HoN (Fm-3m) was studied in optB86b-vdW, where its unit cell volume (8 atoms) equals 113.9 Å³.
Within HSE06 hybrid DFT, Ga5In2Sb7 (R3m) is found to have a unit cell volume (hexagonal axes) of 1288 Å³, a number of formula units Z of 3 and a volume per atom of 30.67 Å³.
Within DFT (PBE), AlGaSb2 (P-4m2) is found to have a unit cell volume of 120.5 Å³ and a number of formula units Z of 1.
Within PET-MAD-S 1.6 (machine-learned potential), AlNbRh2 (P4/mmm) is found to have a unit cell volume (Z = 1) of 58.35 Å³.
AlCu2Ru (Pmmm) was studied in DFT (PBEsol), where its unit cell volume equals 49.68 Å³ and its number of atoms in the cell equals 4.
Within DFT (PBEsol), Pd6STe (Amm2) is found to have a unit cell volume of 257.7 Å³, a number of formula units Z of 2 and a volume per atom of 16.11 Å³.
Within EAM (force field), Mo5Al3 (I4/mcm) is found to have a unit cell volume (32 atoms) of 510.0 Å³.
Within HSE06 hybrid DFT, AsFr4PZn (R3m) is found to have a unit cell volume (hexagonal axes, 21 atoms) of 991.8 Å³.
Within SevenNet-l3i5+D3(BJ) (machine-learned potential), CdH4MgO4 (C2/m) is found to have a unit cell volume of 180.7 Å³, a number of formula units Z of 2 and a volume per atom of 9.034 Å³.
Within DFT (PBEsol), AuB2Co (Amm2) is found to have a unit cell volume of 78.77 Å³ and a number of atoms in the cell of 8.
ordered Al0.2Ga0.8As (I-4) was studied in PET-OMat-S+D3(BJ) (machine-learned potential), where its unit cell volume equals 458.4 Å³ and its number of atoms in the cell equals 20.
AlGa3Se6 (P1) was studied in r2SCAN meta-GGA, where its unit cell volume equals 253.7 Å³ and its number of formula units Z equals 1.
NbSnO4 (Cmmm) was studied in PET-OMat-S (machine-learned potential), where its unit cell volume equals 151.2 Å³ and its number of atoms in the cell equals 12.
ThCr2Si2-type Co2LaSi2 was studied in SevenNet-0 (machine-learned potential), where its unit cell volume equals 161.8 Å³ and its number of atoms in the cell equals 10.
BaMn2O4 (Pbcn) was studied in r2SCAN meta-GGA, where its unit cell volume (Z = 4) equals 394.5 Å³.
Within GFN1-xTB (tight binding), As3BiGa4 (P-43m) is found to have a unit cell volume of 218.6 Å³ and a number of formula units Z of 1.
LuCuGe (P63/mmc) was studied in DFT (PBEsol), where its unit cell volume (6 atoms) equals 104.7 Å³.
C3Zr2 (Cmcm) was studied in DFT (PBEsol), where its unit cell volume (20 atoms) equals 226.0 Å³.
Within HSE06 hybrid DFT, Cr4MgMo (F-43m) is found to have a unit cell volume of 307.8 Å³ and a number of atoms in the cell of 24.
Na2O3V (Pnma) was studied in r2SCAN meta-GGA, where its unit cell volume (Z = 4) equals 290.6 Å³ and its volume per atom equals 12.11 Å³.
Within GAM, Au3In3S3Se2Te (Cm) (remark: doubtful: this method may have relaxed the cell to another structure than the given one) is found to have a unit cell volume (Z = 2) of 745.2 Å³ and a volume per atom of 31.05 Å³.
dichlorotrisulfane (P2_1/c) was studied in r2SCAN+D3(BJ), where its unit cell volume equals 467.9 Å³ and its number of atoms in the cell equals 20.
BrNdS (P2_1/c) was studied in MACE-MPA-0 (machine-learned potential), where its unit cell volume equals 346.6 Å³ and its number of formula units Z equals 4.
CaSb2Zn2 (P-3m1) was studied in r2SCAN meta-GGA, where its unit cell volume equals 127.5 Å³ and its number of formula units Z equals 1.